Simulation summary

DD-RSH-CAM, as a correction to r²SCAN+rVV10 gives the (010) surface of K2GeAs2 [Ibam] a surface IP (DD-RSH-CAM) of 3.44 eV and a surface electron affinity χ calculated with DD-RSH-CAM of 1.47 eV.